Simulation summary

When Y2PtAu (P4/mmm) is calculated with PBEsol (remark: doubtful: two programs disagree under PBEsol), the volume of the unit cell (4 atoms) is 85.83 Å³.
We ran r2SCAN on Au₅Mg₂Zn (No. 55) and found that its volume of the unit cell is 270.7 Å³ and its number of formula units Z is 2.
When AgCl₆Rb₂Sb (No. 225) is calculated with r2SCAN, the volume of the unit cell (Z = 4) is 1200 Å³.
We ran PET-OMAD-S (machine-learned potential) on RbS₄TlY₂ (No. 187) and found that its volume of the unit cell is 205.4 Å³ and its number of formula units Z is 1.
We ran r2SCAN on Cr₄V₅W (No. 123) and found that its volume of the unit cell is 131.2 Å³, its number of formula units Z is 1 and its volume per atom is 13.12 Å³.
We ran r2SCAN on Ge₂Pt₂Y (No. 129) and found that its volume of the unit cell is 184.3 Å³ and its number of formula units Z is 2.
We ran HSEsol on BaIrO₆Sn (No. 149) (remark: not the ground state) and found that its volume of the unit cell (Z = 1) is 137.9 Å³.
We ran SCAN+rVV10 on IrTl2PO8 (Cmmm) and found that its volume of the unit cell is 278.6 Å³ and its number of atoms in the cell is 24.